First-principles data

cubic PtCu₂Al [#216], (110) facet, 6.3 Å thick film; hybrid DFT (HSE06) (remark: doubtful: it includes the strain energy of another functional's geometry); surface energy σ: 1.47 J/m^2
Ti3ON [R-3], (20-25) surface; DFT (r2SCAN); surface energy σ: 2.17 J/m^2
ScHfAu4 [P4/mmm], (110) surface; DFT (r2SCAN); surface energy σ: 1.29 J/m^2
Ag2HfO3 [P31m], (10-10) surface; DFT (r2SCAN); surface energy σ: 1.43 J/m^2
hexagonal YPd₂In [#194], (10-12) facet; DFT (r2SCAN); surface energy σ: 1.21 J/m^2
monoclinic Pb₂HgS₃ [#12], (001) facet, 12.0 Å thick film; DFT (PBEsol); surface energy σ: 0.22 J/m^2
Ga15Al16Ge2As31 [R3m], (01-12) surface; DFT (r2SCAN); surface energy σ: 0.95 J/m^2
orthorhombic BaCaNi₃Ge₂ [#51], (001) facet, spin-paired calculation; DFT (r2SCAN); surface energy σ: 0.83 J/m^2
orthorhombic Pd₅Zn₂As [#55], (201) facet; DFT (r2SCAN); surface energy σ: 1.19 J/m^2
tetragonal In₄GeSb₂Te [#121], (110) facet; DFT (PBEsol); surface energy σ: 0.44 J/m^2
triclinic Gd₃Y₁₃O₂₄ [#1], (-311) facet; DFT (r2SCAN); surface energy σ: 1.07 J/m^2
cubic Li₂PtSn [#216], (111) facet; DFT (r2SCAN); surface energy σ: 0.80 J/m^2
tetragonal La₂ZnO₄ [#138], (100) facet; DFT (r2SCAN) (remark: may be polar); surface energy σ: 2.07 J/m^2
orthorhombic Sr₂Cu₂O₅ [#33], (010) facet; r2SCAN+U+rVV10; surface energy σ: 0.93 J/m^2
Ta [Im-3m], (311) surface, 6.4 Å film; DFT (PBEsol); surface energy σ: 3.02 J/m^2; vs measured: Ta (Im-3m): mean surface energy = 2.5 J/m² (at the melting point)
cubic LiPF₆ [#225], (001) facet, 14.6 Å thick film; DFT (PBEsol); surface energy σ: 0.08 J/m^2
orthorhombic BaPd₂Si₂ [#63], (001) facet, half a layer of Ba termination above Si; DFT (r2SCAN); surface energy σ: 0.77 J/m^2
orthorhombic CaGdZn₄ [#44], (031) facet; DFT (r2SCAN); surface energy σ: 1.08 J/m^2
monoclinic BeSnAsP [#9], (010) facet, As termination above Sn; DFT (r2SCAN); surface energy σ: 0.89 J/m^2
TlAuS2 [Cmcm], (110) surface; DFT (r2SCAN); surface energy σ: 0.14 J/m^2
CaPdPtGe2 [P4/nmm], (101) surface, ending in half a plane of Ca over PdGe; DFT (r2SCAN); surface energy σ: 1.01 J/m^2
monoclinic Cu₂HgSiTe₃S [#8], (110) facet; r2SCAN+rVV10; surface energy σ: 0.48 J/m^2
tetragonal Co₂B [#140], (321) facet; DFT (r2SCAN); surface energy σ: 2.79 J/m^2
triclinic Y₄Zr₃O₁₂ [#2], (01-2) facet; DFT (r2SCAN); surface energy σ: 0.99 J/m^2